Calculated properties

KCaMnBr<sub>5</sub> (space group C2/c) was studied in r2SCAN+U+rVV10, where its hole mass (at 11° from [101]) equals 1.8 m_e and its hole mass (at 6° from [10−1]) equals 5.9 m_e. Within r2SCAN+rVV10, C<sub>10</sub>H<sub>16</sub>B<sub>2</sub>Cl<sub>6</sub>P<sub>2</sub> (space group Cmc2<sub>1</sub>) is found to have a hole mass (along c) of 4.4 m_e, a hole mass (along a) of 16 m_e and a hole mass (along b) of 16 m_e. C<sub>10</sub>H<sub>8</sub>F<sub>2</sub>O<sub>2</sub> (space group P-1) was studied in r2SCAN+rVV10, where its hole mass (at 5° from [1−11]) equals 6.3 m_e, its hole mass (at 19° from [110]) equals 23 m_e and its hole mass (at 19° from [011]) equals 35 m_e. Within r2SCAN+U, Tl3NiMn2Cl9 (space group P-3m1) is found to have a hole mass (in the ab plane) of 2.7 m_e and a hole mass (along c) of 34 m_e. Li<sub>3</sub>Ni<sub>3</sub>FeO<sub>8</sub> (space group P-1) was studied in r2SCAN+U, where its hole mass (at 26° from [10−1]) equals 0.96 m_e, its hole mass (at 6° from b) equals 2.2 m_e and its hole mass (at 11° from the normal to the ab plane) equals 4.0 m_e. Within r2SCAN+rVV10, Tl3Pu3HfS8 (space group R-3m) is found to have a hole mass (in the ab plane) of 2.9 m_e. Sr<sub>2</sub>Bi<sub>2</sub>O<sub>5</sub> (space group P2<sub>1</sub>/c) was studied in r2SCAN, where its hole mass (along b) equals 1.1 m_e, its hole mass (at 7° from c) equals 1.1 m_e and its hole mass (at 7° from the normal to the bc plane) equals 1.8 m_e. GdMo<sub>2</sub>SbO<sub>9</sub> (space group C2/c) was studied in r2SCAN, where its hole mass (along [10−1]) equals 7.1 m_e and its hole mass (at 11° from [101]) equals 18 m_e. Within r2SCAN+U, Ni<sub>2</sub>ScTaO<sub>6</sub> (space group R3) is found to have a hole mass (in the ab plane) of 4.4 m_e and a hole mass (along c) of 2.9 m_e. K<sub>2</sub>TlVCl<sub>6</sub> (space group P-1) was studied in r2SCAN+U+rVV10, where its hole mass (at 19° from [1−1−1]) equals 3.0 m_e, its hole mass (at 15° from [11−1]) equals 7.1 m_e and its hole mass (at 6° from [1−11]) equals 13 m_e. Within r2SCAN+rVV10, FrAgCu2Cl4 (space group I222) is found to have a hole mass (along b) of 1.9 m_e, a hole mass (along c) of 2.4 m_e and a hole mass (along a) of 5.5 m_e. Within r2SCAN+rVV10, AgGaTeSe (space group Cc) is found to have a hole mass (at 22° from the normal to the ab plane) of 0.20 m_e, a hole mass (along b) of 0.66 m_e and a hole mass (at 22° from a) of 0.78 m_e. CdZn<sub>2</sub>AsI<sub>3</sub> (space group Pm) was studied in r2SCAN+rVV10, where its hole mass (along b) equals 0.19 m_e, its hole mass (at 8° from [10−1]) equals 1.9 m_e and its hole mass (at 3° from [101]) equals 2.2 m_e. BeAlSiO<sub>4</sub>(OH) (space group P2<sub>1</sub>/c) was studied in r2SCAN, where its hole mass (at 18° from a) equals 1.3 m_e, its hole mass (at 18° from the normal to the ab plane) equals 14 m_e and its hole mass (along b) equals 19 m_e. Ag<sub>5</sub>GaCl<sub>8</sub> (space group I-4) was studied in r2SCAN+rVV10, where its hole mass (in the ab plane) equals 3.6 m_e and its hole mass (along c) equals 1.2 m_e. Within r2SCAN, Sr2Zn3As2O2 (space group I4/mmm) is found to have a hole mass (in the ab plane) of 0.32 m_e and a hole mass (along c) of 8.6 m_e. Within r2SCAN, LaAgMo<sub>2</sub>O<sub>8</sub> (space group I-4) is found to have a hole mass (in the ab plane) of 9.6 m_e and a hole mass (along c) of 14 m_e. Within r2SCAN, In<sub>10</sub>SnS<sub>14</sub> (space group Pm) is found to have a hole mass (along b) of 1.3 m_e, a hole mass (at 2° from the normal to the bc plane) of 2.8 m_e and a hole mass (at 2° from c) of 5.0 m_e. Ca<sub>4</sub>BiSbS (space group I4mm) was studied in r2SCAN+rVV10, where its hole mass (in the ab plane) equals 0.82 m_e and its hole mass (along c) equals 0.20 m_e. Within r2SCAN+U, LiVO(PO4) (space group Pnma) is found to have a hole mass (along b) of 13 m_e. Within r2SCAN+U, double perovskite Sr<sub>2</sub>CrOsO<sub>6</sub> (space group R-3) is found to have a hole mass (in the ab plane) of 2.1 m_e and a hole mass (along c) of 2.2 m_e. Within r2SCAN, PbBiF<sub>7</sub> (space group P2<sub>1</sub>) is found to have a hole mass (at 7° from the normal to the ab plane) of 0.39 m_e, a hole mass (along b) of 1.6 m_e and a hole mass (at 7° from a) of 2.5 m_e. KNa2IrBr6 (space group R3) was studied in r2SCAN+rVV10, where its hole mass (in the ab plane) equals 3.4 m_e and its hole mass (along c) equals 2.9 m_e. Within r2SCAN+rVV10, C<sub>2</sub>H<sub>14</sub>N<sub>2</sub>Nd<sub>2</sub>O<sub>16</sub>S<sub>4</sub> (space group P2<sub>1</sub>/c) is found to have a hole mass (along c) of 8.5 m_e and a hole mass (along b) of 36 m_e.